orthorhombic ordered Zr0.5Ti0.5Si2 (F222)
functional: PET-OMat-S (machine-learned potential)
energy of formation: -0.51 eV/atom

rhombohedral ZnSnS2 (R3m)
functional: DFT-LDA
energy of formation: -0.53 eV/atom

hexagonal PdRu2V (P6_3/mmc)
functional: r2SCAN meta-GGA
energy of formation: 0.00 eV/atom

monoclinic P2O3S2 (C2)
functional: r2SCAN+rVV10
energy of formation: -1.37 eV/atom

CsVTe2 (P4222)
functional: r2SCAN+rVV10
energy of formation: -0.80 eV/atom

LaSbBr6 (P3)
functional: r2SCAN meta-GGA
energy of formation: -1.46 eV/atom

rhombohedral Be4ZnSe5 (R3m)
functional: r2SCAN meta-GGA
energy of formation: -0.89 eV/atom

orthorhombic Mn2CuS3 (Cmc2_1)
functional: r2SCAN meta-GGA
energy of formation: -0.81 eV/atom

orthorhombic LuBr2F (Immm)
functional: r2SCAN meta-GGA
energy of formation: -2.84 eV/atom

orthorhombic AlCuTi (Amm2)
functional: r2SCAN meta-GGA
energy of formation: -0.34 eV/atom

orthorhombic GaInLi (Cmcm)
functional: r2SCAN meta-GGA
energy of formation: -0.20 eV/atom

rock-salt yttrium monotelluride
functional: DFT (PBE)
energy of formation: -1.32 eV/atom